AlCr$_4$Mn (#216) was studied in DFT-PBEsol, where its unit-cell volume equals 286.5 Å³ and its number of formula units Z equals 4.
CeNa$_6$O$_5$ (#107) was studied in r²SCAN+rVV10, where its conventional cell volume (24 atoms) equals 335.3 Å³ and its volume per atom equals 13.97 Å³.
NaV2O5 (C2/m) was studied in r²SCAN+U, where its unit cell volume equals 189.6 Å³ and its number of formula units Z equals 2.
Within DFT-r2SCAN, galenobismutite (Bi$_2$PbS$_4$) is found to have a unit cell volume of 730.2 Å³ and a number of atoms in the cell of 28.
Within DFT-r2SCAN, Sc$_4$PdBaNa$_2$K$_6$O$_{12}$ (#2) is found to have a cell volume (Z = 1) of 386.9 Å³.
Within GFN1-xTB (tight binding), V$_3$ZrC$_4$ (#221) is found to have a unit-cell volume (8 atoms) of 76.93 Å³.
MgLaNi2P2 (P-3m1) was studied in DFT-PBEsol, where its volume of the unit cell (Z = 1) equals 93.48 Å³.
In$_3$GaSbBi$_3$ (#25) was studied in PET-OMat-S (machine-learned potential), where its volume of the conventional unit cell equals 238.8 Å³ and its number of formula units Z equals 1.
orthorhombic ZnCl$_2$ was studied in MACE-MPA-0 (machine-learned potential), where its unit-cell volume (Z = 4) equals 352.8 Å³.
Within DFT-PBEsol, CsSe$_3$ (#2) is found to have a volume of the conventional unit cell of 540.7 Å³ and a number of formula units Z of 4.
Within optB86b-vdW, CaSb2S4 (R-3m) is found to have a unit cell volume (hexagonal axes, 21 atoms) of 506.3 Å³.
Within DFT-HSE06, PtGeTe (#31) is found to have a volume of the conventional unit cell of 127.8 Å³ and a number of atoms in the cell of 6.